- Li3 Nb1 S4 [P-43m]: TPSS unit cell volume 230.7 Å³, number of atoms in the cell 8
- AlB2-type molybdenum diboride: r²SCAN unit cell volume (3 atoms) 26.20 Å³